With DFT (r2SCAN), we obtain for Ag14InGa (Amm2) a resistivity times mean free path along worst axis of 13.1 ×10⁻¹⁶ Ω m². With DFT (r2SCAN), we obtain for Pd5Cu2Bi (I4/mmm) a resistivity times mean free path along worst axis of 14.0 ×10⁻¹⁶ Ω m². With DFT (r2SCAN), we obtain for Zr3GaC2 (P6_3/mmc) a resistivity times mean free path along worst axis of 95.5 ×10⁻¹⁶ Ω m². With DFT (r2SCAN), we obtain for Ca2IrPt3Ga4 (P-4m2) a resistivity times mean free path along worst axis of 24.9 ×10⁻¹⁶ Ω m². With DFT (r2SCAN), we obtain for Ca2Ag3 (R-3m) a resistivity times mean free path along worst axis of 16.7 ×10⁻¹⁶ Ω m². With DFT (r2SCAN), we obtain for Rh6Zn5Ga (Cmmm) a resistivity times mean free path along worst axis of 9.19 ×10⁻¹⁶ Ω m². With r2SCAN+rVV10, we obtain for Y6BiSb2Te3 (C2/m) a resistivity times mean free path along worst axis of 24.5 ×10⁻¹⁶ Ω m². Calculations on Tc2P3 (C2/m) with DFT (r2SCAN) yield a resistivity times mean free path along worst axis of 62.5 ×10⁻¹⁶ Ω m². Calculations on RuB (P6_3/mmc) with DFT (r2SCAN) yield a resistivity times mean free path along worst axis of 44.3 ×10⁻¹⁶ Ω m². Calculations on WMo2 (Cmcm) with DFT (r2SCAN) yield a resistivity times mean free path along worst axis of 7.80 ×10⁻¹⁶ Ω m². With r2SCAN+rVV10, we obtain for Sr2PtBr (P21/m) a resistivity times mean free path along worst axis of 103 ×10⁻¹⁶ Ω m². Calculations on BaAlSn (P6_3/mmc) with DFT (r2SCAN) yield a resistivity times mean free path along worst axis of 40.3 ×10⁻¹⁶ Ω m².